{"formula": "LiTlOsCl6 (lithium thallium osmium chloride)", "sg": "P-31c", "xc": "HSE", "calculated E_g (direct) [eV]": 1.61}
{"formula": "Sr2Rh3Ge5", "sg": "Ibam", "xc": "r²SCAN", "lightness in the CIE L*a*b* color space": 75, "CIE a*": 0.00, "CIE b*": 7, "CIE 1976 a,b chroma": 7}
{"formula": "InBi2S4Cl", "sg": "C2/m", "xc": "r2SCAN+rVV10 shifted to the HSE06 gap", "calculated absorption edge offset above E_g [eV]": 0.25, "direct-transition absorption onset at α = 10 × 10⁴ cm⁻¹ [eV]": 3.16, "absorption coefficient at 589 nm from direct transitions [per μm]": 0.00, "ideal solar cell efficiency for a 0.5 μm thick absorber with direct absorption only [%]": 10.1}
{"formula": "Cu5Al intermetallic", "sg": "C2/m", "xc": "r²SCAN", "⟨V_Bader⟩(Cu) [Å³]": 12.8, "⟨V_Bader⟩(Al) [Å³]": 7.0}